La2ScAg2 (space group P4/mbm) / DFT-r2SCAN / C11: 62.8 GPa / C12: 54.1 GPa / C13: 46.3 GPa / C33: 71.9 GPa / C44: 22.2 GPa / C66: 15.7 GPa
Cu₄MnTe₃Se (space group Cm, #8) / DFT-PBEsol / cell volume per atom: 21 A^3/atom
Nb5Ni4P4 (space group P-1), Au substituting for Ni, 1 in 8 / DFT-r2SCAN / a-axis lattice constant: 3.536 Å / lattice parameter b: 7.349 Å / unit cell dimension c: 7.256 Å / average of the 3 shortest interatomic distances from the doping site: 2.413 Å / lattice volume change on a per-atom basis: 2.570 %
CoMnCr₂O₆ (space group R3, #146) / DFT-r2SCAN / site-averaged Co spin moment (incl. induced contributions): 2.88 μB / site-averaged Mn spin moment (incl. induced contributions): 3.07 μB
InGa₂AlSb₄ (space group P-42m, #111), +2% biaxial strain in the (001) plane / DFT-HSE06 / out-of-plane strain normal to (001): -1.828 %
V₂GaC MAX phase, +3.6% uniaxial strain along [11-20] / DFT-PBEsol / frequency of the lowest Γ-point optical mode (negative values denote imaginary frequencies): 99.17 cm^-1
LaAlO3 (space group P-1) / r2SCAN shifted to the HSE06 gap / static refractive index n(0): 1.77 / high-frequency dielectric constant: 3.14 / n(589 nm): 1.80 / birefringence Δn at long wavelengths: 0.031 / birefringence Δn at 589 nm: 0.033 / Abbe number (ν_d): 49; vs observed: LaAlO3 (R-3c): refractive index = 2 (single crystal, at 611 nm); LaAlO3 (phase not stated): electronic permittivity = 4
YTi4Ru5 (space group P4/mmm) / DFT-r2SCAN / density of states at the Fermi level: 0.27 per eV per atom
(100) Ag₂ZnF₅ surface (space group Cc, #9), top layer a half-occupied layer of F, then Ag / DFT-r2SCAN / WF: 7.3 eV
Li2CaSe2 (space group P-3m1), bands: hse06, direction: fastest, kelvin: 300, field: 100, length: 50 / ensemble Monte Carlo (on r2SCAN's valleys corrected by HSE06) / electron drift velocity v_d at E = 100 kV/cm: 0.48 10⁷ cm/s / average energy per electron in an electric field of 100 kV/cm: 0.046 eV / electron v_avg from x = 0 to 50 nm under an applied field of 100 kV/cm: 0.47 10⁷ cm/s / electron drift mobility in the field direction from Monte Carlo simulation: 56 cm²/(V s)
Co₄PtAl₅ (space group P4/mmm, #123), +1.6% biaxial strain in the (001) plane, other dimensions held / DFT-r2SCAN / ⟨d_NN⟩: 2.496 Å / distance from platinum to the closest atom in its first coordination shell: 2.697 Å / maximum distance from Pt to its first-shell neighbors: 2.849 Å
Rb₃CaMn₂Cl₉ (space group P-3m1, #164) / r2SCAN+U+rVV10 shifted to the HSE06 gap / static refractive index n(0): 1.70 / high-frequency dielectric constant: 2.88 / n(589 nm): 1.72 / birefringence Δn at long wavelengths: 0.000 / birefringence Δn at 589 nm: 0.000 / Abbe number (ν_d): 43
Hf2NbRh (space group P4/mmm) / DFT-r2SCAN / imaginary part of the interband dielectric function at 3 eV: 14 / imaginary part of the interband dielectric function at 5 eV: 12
NaBaNdSi₃O₉ (space group P2₁2₁2₁, #19) / DFT-r2SCAN / electron effective mass m_n* (density of states): 0.46 m0 / N_c at 300 K: 7.8e+18 cm⁻³ / CB1–CB2 separation: 0.77 eV / effective mass of a hole (m*_h): 8.9 m0 / DOS effective mass m*_DOS (holes): 6.1 m0 / valence band effective density of states N_v at 300 K: 3.8e+20 cm⁻³
Hg2InCl (space group Cmcm) / r2SCAN+rVV10 / reflectance at 450 nm: 59 % / reflectance at 550 nm: 57 % / reflectance at 633 nm: 51 % / reflectance at 650 nm: 49 %
ZrTa5C6 (space group P-3m1) / DFT-PBEsol / cell volume per atom: 11 A^3/atom
BiSb₃Te₃S₃ (space group Cm, #8) / HSE06+SOC / intrinsic S(300 K) along the σ_max axis: -94 uV/K / intrinsic S(600 K) along the σ_max axis: -69 uV/K / intrinsic S(900 K) along the σ_max axis: -60 uV/K / intrinsic Seebeck coefficient along the second most conductive axis at 300 K: -126 uV/K / intrinsic Seebeck coefficient along the second most conductive axis at 600 K: -87 uV/K / intrinsic Seebeck coefficient along the second most conductive axis at 900 K: -77 uV/K
Cr₂TiO₄ (space group I4₁/amd, #141) / DFT-HSE06 / theoretical E_g (direct): 2.94 eV
YCuSnSe3 (space group P21/m) / DFT-r2SCAN / C44: 8.7 GPa / C55: 26.2 GPa / C66: 22.8 GPa / C15: -6.6 GPa / C25: 0.7 GPa / C35: -2.4 GPa
K₄BiF (space group Cmcm, #63) / r2SCAN+rVV10 / cell volume per atom: 33 A^3/atom
CuGeO₃ (space group C2/m, #12), at 600 K / r2SCAN+rVV10 / median velocity of phonons carrying heat along the worst-conducting direction: 1.7 km s⁻¹ / median heat-carrier lifetime in the least thermally conductive direction: 8.1 ps
InGaW₆Te₆ (space group Pm, #6) / DFT-r2SCAN / modulus of rigidity: 21 GPa / E: 51 GPa
alpha-quartz GeO2 (space group P3121), Ga on Ge's site / DFT-HSE06 / zero-phonon line (ZPL) for electron capture at q = 0: 3.99 eV / lattice reorganization energy λ (e⁻ capture, initial q = 0): 1.39 eV / average vibrational quantum for electron capture by a centre of charge 0: 59 meV / lower limit on the Huang–Rhys factor for electron capture by a center of charge 0: 23.6 / classical barrier for nonradiative electron capture in the 0 charge state: 1.21 eV / emission maximum assuming radiative electron capture by a center of charge 0: 2.59 eV
Ca₂Pd₃As (space group R-3m, #166) / DFT-PBEsol / density of states within about 0.2 eV of the Fermi energy: 0.441 states/eV per atom
MgCd₂HgS₄ (space group I-42m, #121), +0.5% biaxial strain in the (001) plane / mBEEF / E_strain: 0.130 meV per atom / average in-plane stress (tensile positive): 0.268 GPa
Na₂Ca₃B₅O₈(SO₄)₂(OH)₂Cl (space group C2/c, #15), v_{H} center, in the growth that favours it most / r2SCAN with HSE06 band edges / energy of formation for net charge +1 with the electron chemical potential at the VBM: -0.17 eV / energy of formation for net charge 0 with the electron chemical potential at the VBM: 1.93 eV / energy of formation for net charge -1 with the electron chemical potential at the VBM: 4.49 eV
BaAuGe₂ (space group Cmcm, #63) / DFT-r2SCAN / reflectance at 450 nm: 35 % / reflectance at 550 nm: 44 % / reflectance at 633 nm: 42 % / reflectance at 650 nm: 43 %
Hf₄ZrS₈Te₂ (space group C2/m, #12) / r2SCAN+D3(BJ) / formation energy: -1.7 eV atom⁻¹
PbInMoF6 (space group P-31c) / r2SCAN+U / cell volume per atom: 18 A^3/atom
Sc₆RuBi₂ (space group P-62m, #189), neutral v_{Sc} center (12-fold site), 27-atom cell, from the pure elements / r2SCAN+SOC (remark: doubtful: it includes the strain energy of another functional's geometry) / E_form: 2.0 eV
ZnRuGa (space group Cmcm, #63) / DFT-PBEsol / aggregate compressional wave velocity V_P: 4.954 km s⁻¹ / transverse sound velocity v_t of the polycrystalline aggregate: 2.387 km s⁻¹ / elastic-constant Debye temperature T_D: 334.1 K
PdNF (space group P-1, #2) / r2SCAN+rVV10 (remark: may be too low, without LO-TO splitting) / maximum phonon wavenumber: 2259 cm^-1